## orthorhombic As<sub>2</sub>Ga<sub>3</sub>In<sub>3</sub>Sb<sub>4</sub> (C222, No. 21), 1/1 superlattice
r²SCAN+SOC results
density of states within about 0.4 eV of the Fermi level: 0.374 states/eV per atom